Simulation summary

crystal  space group  case  theory  remark  highest zone-center phonon frequency [cm⁻¹]
ScGaN2  C2/m  -  DFT-PBEsol  without LO-TO splitting  663
Zn3MgSe3Te  P3m1  ε_biax = +0.5% in the (11-20) plane  PET-OMAD-S (machine-learned potential)  without LO-TO splitting  296
In3MgSr  I-4m2  -  DFT-r2SCAN  without LO-TO splitting  203
CuCa2O2F2  I4/mmm  -  PBEsol+U  without LO-TO splitting  602
MoWS4  P-6m2  -  GFN1-xTB (tight binding)  doubtful: it relaxed to a cell whose proportions differ from the given one's by over 8%; without LO-TO splitting  445
Pt2B  P63/mmc  ε_biax = +0.75% in the (0001) plane  PET-OMat-S (machine-learned potential)  without LO-TO splitting  454
Fe4GdB  P6/mmm  -  DFT-r2SCAN  without LO-TO splitting  604
RhNaRb2F6  Fm-3m  -  DFT-r2SCAN  without LO-TO splitting  547
Ag2AuHf  I4/mmm  -  DFT-PBEsol  without LO-TO splitting  169
AuBS2  P21  -  DFT-PBEsol  without LO-TO splitting  788
Ag2ZnGeTe4  I-42m  -  DFT (LDA)  without LO-TO splitting  218
Pt3RhMo4  Amm2  -  DFT-PBEsol  without LO-TO splitting  263
KNaCdO2  C2/m  -  B3LYP  without LO-TO splitting  460
LaGe2NbO8  I-4  -  DFT-r2SCAN  without LO-TO splitting  779
Pd2BaF11  I4/mcm  -  DFT-r2SCAN  has imaginary modes; without LO-TO splitting  673
Bi2Co2NbSc  Pmn21  -  DFT-r2SCAN  without LO-TO splitting  271
RuGe  Pm-3m  -  DFT-PBEsol  without LO-TO splitting  168
In6Zr3HfMg2  I4mm  at p = 4.5 GPa  DFT-r2SCAN  without LO-TO splitting  252
SnHgAg2STe3  Cm  at p = 8 GPa  DFT-PBEsol  without LO-TO splitting  337
Zn2LaBaSi2  P-3m1  ε_biax = +2% in the (0001) plane  SevenNet-l3i5 (machine-learned potential)  without LO-TO splitting  221
MgFe6Ge6  P6/mmm  -  DFT-r2SCAN  without LO-TO splitting  316
BeRbCl3  Cmc21  +2.4% [001] uniaxial strain, lateral dimensions fixed  DFT-r2SCAN  without LO-TO splitting  628
ScInS2  R-3m  -  DFT (LDA)  without LO-TO splitting  323
MnTi3  Immm  -  DFT-HSE06  without LO-TO splitting  299
Hg3Rb2Se4  Ibam  -  r2SCAN+rVV10  without LO-TO splitting  242
NiMnO3H  Cmc21  -  DFT-r2SCAN  without LO-TO splitting  2972
ScSiSe3  P-31m  -  DFT (LDA)  without LO-TO splitting  574
Ca2SnBiO6  R3  -  MACE-MPA-0 (machine-learned potential)  without LO-TO splitting  549
gamma-Hf(H2PO4)(PO4)·2H2O  -  -  r2SCAN+rVV10  without LO-TO splitting  3617
Zn7Hf6  R-3m  -  DFT-PBEsol  without LO-TO splitting  258
PdZn2O4  Imma  -  DFT-r2SCAN  without LO-TO splitting  631
ZnCd3Se2Te2  R3m  -  DFT-PBEsol  without LO-TO splitting  192